According to r2SCAN with HSE06 band edges, the PtAl2/InAlAs2 (110) contact (remark: this method failed its lab check) has a φ_Bn of 0.52 eV and a φ_Bp of 0.84 eV.
According to r2SCAN+rVV10, tetragonal CsPt4Ge3 (P4/mmm, No. 123) has an atomic volume of 21 Å^3/atom.